With WC, we obtain for LaPtCu2 (R3m) (on the lattice of LaNiCu2) an average DOS within approximately ±0.2 eV of the Fermi level of 0.424 states/eV per atom and an average v_F of 4.608 10⁵ m/s.
Calculations on orthorhombic GeS2 (Fdd2) with r²SCAN+rVV10 yield an a-axis hole effective mass of 6.7 m₀, a hole effective mass along the c axis of 7.0 m₀ and a hole effective mass along [010] of 11 m₀.
Calculations on VMnPd3 (C2/c) with DFT-r2SCAN yield a vanadium 3d occupation number per atom of 3.8, an E_F-referenced center of mass of the occupied V 3d partial DOS of -1.67 eV, a manganese 3d occupation number per atom of 5.5, an E_F-referenced center of mass of the occupied Mn 3d partial DOS of -3.06 eV, a palladium 4d occupation number per atom of 9.3 and an E_F-referenced center of mass of the occupied Pd 4d partial DOS of -3.24 eV.
Calculations on L10 MnGa (P4/mmm) with DFT-PBEsol yield a resistivity at 300 K with current parallel to a of 20 μΩ cm and an electrical resistivity along the c axis at 300 K of 19 μΩ cm.
Calculations on LaScSe2 (R3m) with DFT-r2SCAN yield a hyperbolic bandwidth of 0.00 eV and a mean interband ε″ (800–2500 nm) of 35.
With strained cells' stresses (r²SCAN), we obtain for Sr2ZnGe2O7 melilite a longitudinal elastic modulus (AMSET input) of 138 GPa.
Calculations on a neutral Zn vacancy (V(Zn)) (next to 3 S and 1 Te) in Mg2Zn4S5Te (P3) (36-atom cell, from the pure elements) with DFT-HSE06 (remark: doubtful: it includes the strain energy of another functional's geometry) yield a defect formation energy of 4.3 eV.
Calculations on MgNiCu4Zn2 (P4/mmm) with DFT-r2SCAN yield an absolute value of the nuclear quadrupole coupling constant of nickel of 6.26 MHz, a highest zero-field quadrupole resonance frequency of the Ni nuclei of 3.13 MHz, a V_zz(Cu) of -2.08 ×10²¹ V/m², a copper electric field gradient (EFG) asymmetry parameter of 0.02, an absolute value of the nuclear quadrupole coupling constant of copper of 11.1 MHz and a highest zero-field quadrupole resonance frequency of the Cu nuclei of 5.53 MHz.
With EV93, we obtain for Mg7CdO8 (Cmmm) a theoretical minimum direct band gap of 3.843 eV.
Calculations on Cs2VF6 (Immm) with r²SCAN+U shifted to the HSE06 gap yield an index of refraction along a at a wavelength of 589 nm of 1.53, an index of refraction along b at a wavelength of 589 nm of 1.53 and a refractive index along the c axis at 589 nm of 1.51.
Calculations on Ga24TiSi5O48 (P2/m) with the Bethe-Salpeter equation (on r²SCAN's bands) yield a S_1 exciton binding energy (BSE) of 1.522 eV and a ΔE_ST of 67.1 meV.
In the lab, AmI2 (P21/c) shows a density of 6.6 g/cm³ (EuI2 type). With r²SCAN+rVV10, we obtain for AmI2 (P21/c) an energy above hull (E_hull) of 0.0 meV atom⁻¹, a cohesive energy (E_coh) of 3.46 eV per atom, a ρ of 7.06 g/cm^3 and a DFT+SOC formation energy of -1.527 eV per atom.